Calculated properties

## Gd2TeS2 (P-3m1)
r²SCAN+rVV10 shifted to the HSE06 gap results
calculated absorption onset energy minus bandgap: 0.33 eV
absorption threshold for vertical transitions at α = 10 μm⁻¹: 3.09 eV
direct absorption coefficient at 589 nm: 0.00 per μm
theoretical maximum power conversion efficiency of a 0.5 μm thick solar cell from direct absorption: 7.0 %

## Hf5In3B (P63/mcm)
r²SCAN results
ρλ along the worst axis: 70.3 ×10⁻¹⁶ Ω m²